First-principles data

Compound; Symmetry; Theory; Remark; Result
Ta5W3; No. 155; PBEsol; -; "cell volume (hexagonal axes, Z = 3) 413.8 Å³; volume per atom 17.24 Å³"
TiVCo2Sb2; No. 115; BLYP; -; "cell volume (Z = 1) 105.7 Å³; volume per atom 17.62 Å³"
TaNb3C4; No. 25; MACE-MPA-0 (machine-learned potential); -; "cell volume 105.1 Å³; number of formula units Z 1"
CdGaSn2; P4/mmm; LDA; -; "cell volume 89.42 Å³; number of atoms in the cell 4; volume per atom 22.36 Å³"
Hf2GeN4; No. 70; r²SCAN; -; "cell volume (Z = 8) 684.9 Å³; volume per atom 12.23 Å³"
tellurium dioxide; No. 5; PBEsol; -; "cell volume (12 atoms) 178.9 Å³; volume per atom 14.91 Å³"
MoGa2SbO8; No. 65; PBEsol; "not the ground state; doubtful"; cell volume (24 atoms) 259.1 Å³
boron phosphide; No. 194; TM; -; "cell volume (4 atoms) 39.71 Å³; volume per atom 9.927 Å³"
ordered HgSe0.375S0.125Te0.5; No. 156; Stillinger-Weber (force field); -; "cell volume 486.1 Å³; number of atoms in the cell 16"
cesium germanium iodide; No. 160; vdW-DF2; -; "cell volume (hexagonal axes) 731.1 Å³; number of formula units Z 3"
rock-salt hafnium nitride; -; PBEsol; -; cell volume (8 atoms) 90.99 Å³
Rh3Pt4As4P10; P21/c; r²SCAN; -; cell volume (42 atoms) 675.8 Å³
Na2ThP2; No. 164; r2SCAN+rVV10; -; "cell volume 121.5 Å³; number of formula units Z 1"
NbNi2Ga; No. 71; r²SCAN; -; "cell volume (Z = 2) 104.5 Å³; volume per atom 13.06 Å³"
CaCo2O6; No. 162; MACE-MPA-0 (machine-learned potential); doubtful: it relaxed to a cell whose proportions differ from the given one's by over 8%; "cell volume 102.6 Å³; number of formula units Z 1"
Al3B5Sb8; No. 44; LDA; -; "cell volume 753.6 Å³; number of atoms in the cell 32"
beta-zirconium monosilicide; No. 63; r²SCAN; -; cell volume (8 atoms) 141.0 Å³
SiGeP2O; P21; r²SCAN; -; "cell volume 191.6 Å³; number of atoms in the cell 10"
MnFeCo; No. 107; MACE-MPA-0 (machine-learned potential); -; "cell volume 67.14 Å³; number of atoms in the cell 6"
ScInN2; Pna21; PBEsol; -; "cell volume 236.6 Å³; number of formula units Z 4"
PtAg3; No. 221; PBE; -; "cell volume 68.32 Å³; number of atoms in the cell 4; volume per atom 17.08 Å³"
malayaite (CaSnSiO5); -; r2SCANh; -; "cell volume 389.4 Å³; number of atoms in the cell 32; volume per atom 12.17 Å³"
Ba2PtAu2; No. 63; r²SCAN; -; "cell volume (Z = 4) 582.0 Å³; volume per atom 29.10 Å³"
Nowotny–Juza lithium zinc arsenide; -; MACE-MPA-0 (machine-learned potential); -; "cell volume 214.6 Å³; number of atoms in the cell 12"